Calculated properties

With r2SCAN, we obtain for orthorhombic LiGaF₄ [Cmmm] a magnetic moment of 0.00 μB per formula unit.